compound  symmetry  theory  remark  result
AgAuNiSn  P3m1  HSEsol  -  unit cell volume 67.80 Å³; number of atoms in the cell 4
monoclinic Mg2Y2Cu2As3P  Cm  GGA-PBEsol  -  unit cell volume 391.8 Å³; number of formula units Z 2; volume per atom 19.59 Å³
tetragonal ordered Mg0.5Hg0.5PbP2  I-4  HSE  -  volume of the conventional unit cell 423.5 Å³; number of atoms in the cell 16
trigonal SrMgAu2Sn2  P-3m1  optPBE-vdW  -  volume of the unit cell 148.8 Å³; number of atoms in the cell 6; volume per atom 24.80 Å³
tetragonal Hg2Nb2O6Se  I-42d  r²SCAN  -  conventional cell volume 648.6 Å³; number of formula units Z 4
cubic cesium lead trichloride  Pm-3m  r²SCAN  -  unit-cell volume (Z = 1) 182.2 Å³
tetragonal ScTi2AlC  P4/mmm  r²SCAN+rVV10  -  unit cell volume (5 atoms) 77.60 Å³
cubic TiWCo4  F-43m  EAM (force field)  -  conventional cell volume 310.3 Å³; number of formula units Z 4; volume per atom 12.93 Å³
cubic ordered HgTe0.75S0.25  P-43m  LDA  -  volume of the conventional unit cell (8 atoms) 251.8 Å³
Gd2Ag2Zn  P4/mbm  r²SCAN  -  unit cell volume (10 atoms) 233.6 Å³; volume per atom 23.36 Å³
C4H8N10O8  P-1  r²SCAN+D3(BJ)  -  cell volume 283.8 Å³; number of formula units Z 1; volume per atom 9.460 Å³
delta-tungsten mononitride  -  AM05  -  unit-cell volume 20.18 Å³; number of formula units Z 1
monoclinic CdHg2In3Sb3O3  Cm  r²SCAN  -  unit-cell volume (Z = 2) 728.4 Å³
orthorhombic SrCu2O4  Pmna  r²SCAN  -  volume of the unit cell 191.4 Å³; number of formula units Z 2
BaWS4  I41/a  PBE0+SOC  -  conventional cell volume (24 atoms) 694.3 Å³; volume per atom 28.93 Å³
orthorhombic Ti2BiAs3  Fmm2  HISS  -  unit-cell volume 435.8 Å³; number of formula units Z 4
monoclinic Y2PtO5  C2/m  GGA-PBEsol  -  volume of the conventional unit cell 429.4 Å³; number of atoms in the cell 32
cubic zinc telluride  F-43m  MS2  -  unit cell volume 222.9 Å³; number of atoms in the cell 8
monoclinic Li3AgH4Se4  P2  PET-OMAD-S (machine-learned potential)  doubtful: it relaxed to a cell whose proportions differ from the given one's by over 8%  unit cell volume 212.0 Å³; number of atoms in the cell 12; volume per atom 17.67 Å³
cubic BaPbTi2O6  Fm-3m  GGA-PBEsol  -  unit-cell volume (40 atoms) 493.0 Å³; volume per atom 12.32 Å³
Cs2Mg2PAs  P4mm  PET-MAD-S 1.6 (machine-learned potential)  -  volume of the conventional unit cell (6 atoms) 179.3 Å³
Pb6S2TeSe3  Cm  HISS  -  unit cell volume (Z = 2) 696.6 Å³; volume per atom 29.03 Å³
Ga3P2As  P3m1  MACE-MPA-0 (machine-learned potential)  -  cell volume V 130.6 Å³; number of atoms in the cell 6
monoclinic LiH2N  C2/c  PET-OMAD-S+D3(BJ) (machine-learned potential)  -  conventional cell volume (Z = 4) 120.4 Å³